According to PBEsol, LiBiSe$_2$ in R-3m has a net magnetic moment of 0.0 μB/atom.
According to r2SCAN, YNi4P2 in P42/mnm has a density of 7.19 g/cm³, a cohesive energy of 5.07 eV/atom and a states at Fermi level of 0.72 per eV per atom.